Simulation summary

[PET-OMat-S (machine-learned potential)] GaB2N2As in P3m1: volume of the conventional unit cell = 63.64 Å³, number of atoms in the cell = 6, volume per atom = 10.61 Å³
[rVV10] orthorhombic BaPbNCl in Pmm2: conventional cell volume = 110.9 Å³, number of atoms in the cell = 4, volume per atom = 27.73 Å³
[DFT (PBEsol)] hexagonal barium silver gold antimonide (Ba2AgAuSb2) in P-6m2: conventional cell volume (6 atoms) = 181.1 Å³
[PET-OMat-S (machine-learned potential)] KTlBa2Br6 in R3: cell volume (hexagonal axes) = 1336 Å³, number of atoms in the cell = 30
[HSEsol] cubic Mg3Y intermetallic in Pm-3m: unit cell volume (Z = 1) = 100.1 Å³, volume per atom = 25.02 Å³
[r²SCAN+rVV10] monoclinic Ba4SI3 in P2/c: cell volume (16 atoms) = 626.7 Å³
[rVV10] triclinic AgAuBr2Cl2 in P-1: conventional cell volume = 315.0 Å³, number of atoms in the cell = 12
[MACE-MPA-0+D3(BJ) (machine-learned potential)] rhombohedral scandium indium oxide (ScIn3O6) in R3: unit cell volume (hexagonal axes) = 381.0 Å³, number of formula units Z = 3
[r²SCAN+rVV10] Ba4NiPt in P2/m: cell volume = 258.4 Å³, number of formula units Z = 1
[DFT (PBE)] cubic Co3Fe intermetallic in Pm-3m: volume of the conventional unit cell (Z = 1) = 44.58 Å³, volume per atom = 11.15 Å³
[DFT (r2SCAN)] CsAlC2O6 in R-3: volume of the unit cell (hexagonal axes) = 393.7 Å³, number of formula units Z = 3
[DFT-LDA] BaZn2WN4 in I-42m: cell volume V (16 atoms) = 217.3 Å³, volume per atom = 13.58 Å³
[PET-MAD-S 1.6 (machine-learned potential)] monoclinic cadmium zinc selenide (CdZn2Se3) in Cc: cell volume V = 590.0 Å³, number of atoms in the cell = 24
[hybrid DFT (HSE06)] MgHf3N4 in Pm-3m: cell volume (Z = 1) = 90.09 Å³
[rev-vdW-DF2] tetragonal lanthanum nickel arsenide (LaNiAs) in I4_1md: volume of the unit cell = 245.1 Å³, number of formula units Z = 4
[DFT (r2SCAN)] tetragonal ScTaPt2Sn2 intermetallic in I-42d: cell volume V = 497.5 Å³, number of atoms in the cell = 24, volume per atom = 20.73 Å³